Simulation summary

According to r²SCAN, a BGaO$_4$Zn(13$\bar{4}$1) slab (R3, #146) has a specific surface energy of 1.11 J/m².

At the r²SCAN level, a GeMg$_2$N$_4$Sn(010) slab (Pc, #7) shows a specific surface energy of 1.77 J/m².

At the r²SCAN level, a foordite tin niobate(100) slab (top layer half a plane of Sn, then O) shows a specific surface energy of 0.43 J/m².

At the r²SCAN level, a Ge$_3$Os$_8$Ti$_5$(110) slab (Pm$\bar{3}$m, #221) (remark: may be polar) shows a specific surface energy of 2.69 J/m².

According to r²SCAN, a niobium tetrafluoride(102) slab (I4/mmm, #139) has a specific surface energy of 0.28 J/m².

At the r²SCAN level, an Ag$_6$CrF$_{12}$(01$\bar{1}$2) slab (R$\bar{3}$, #148) shows a specific surface energy of 0.35 J/m².

According to r2SCAN+SOC, a Ba$_2$F$_6$Mg(100) slab (I4/mmm, #139) (8.0 Å thick) (remark: doubtful: it includes the strain energy of another functional's geometry) has a specific surface energy of 0.57 J/m².

According to TM, a GeY(100) slab (Pnma, #62) (3.9 Å thick) (remark: doubtful: it includes the strain energy of another functional's geometry) has a specific surface energy of 1.84 J/m².

At the r²SCAN level, a MgNbP$_5$Sc$_3$(0001) slab (P6$_3$mc, #186) shows a specific surface energy of 1.18 J/m².

According to r²SCAN, a Ga$_2$InMnTi$_4$(210) slab (P4/mmm, #123) has a specific surface energy of 1.72 J/m².

At the r²SCAN level, a HfMgN$_6$Zr$_4$(10$\bar{1}$3) slab (P$\bar{3}$m1, #164) shows a specific surface energy of 1.73 J/m².

According to DFT-LDA, a ReV$_2$(105) slab (I4/mmm, #139) has a specific surface energy of 3.77 J/m².

At the r²SCAN level, a manganese orthosilicate(001) slab (I$\bar{4}$2d, #122) shows a specific surface energy of 1.15 J/m².

According to r²SCAN, a Ru$_4$V$_5$W(110) slab (P4/mmm, #123) (8.5 Å thick) has a specific surface energy of 2.73 J/m².

According to r²SCAN, a Co$_2$Mg$_3$(211) slab (P4$_1$32, #213) has a specific surface energy of 1.20 J/m².

According to HSEsol, a CdCo$_2$F$_6$(10$\bar{1}$0) slab (P$\bar{3}$1m, #162) (4.5 Å thick) (remark: doubtful: it includes the strain energy of another functional's geometry) has a specific surface energy of 0.82 J/m².

At the MACE-MPA-0 (machine-learned potential) level, a Ni$_4$Zn(10$\bar{1}$1) slab (R$\bar{3}$m, #166) (4.3 Å thick) shows a specific surface energy of 1.90 J/m².

According to r²SCAN, an In$_2$OTi$_6$(001) slab (C2/m, #12) has a specific surface energy of 1.57 J/m².

At the DFT-LDA level, a Mo$_3$Ti$_4$(001) slab (C2/m, #12) (10.4 Å thick) (remark: doubtful: it includes the strain energy of another functional's geometry) shows a specific surface energy of 2.80 J/m².

At the HISS level, a Mo$_4$Nb(010) slab (Fmmm, #69) (4.5 Å thick) (remark: doubtful: it includes the strain energy of another functional's geometry) shows a specific surface energy of 3.16 J/m².

At the HSE level, a Hf$_2$MoRu(110) slab (P4/mmm, #123) (6.8 Å thick) (remark: doubtful: it includes the strain energy of another functional's geometry) shows a specific surface energy of 2.53 J/m².

At the r²SCAN level, a GePb$_2$SnTe$_4$(11$\bar{3}$) slab (Cm, #8) (remark: perhaps lowered by a distortion) shows a specific surface energy of 0.28 J/m².

At the r2SCAN+rVV10 level, the (110) surface of Cu4SiP8 (I41/a) shows a specific surface energy of 1.12 J/m².

According to r²SCAN, a La$_3$Pt$_2$Si$_3$(041) slab (Cmcm, #63) has a specific surface energy of 1.06 J/m².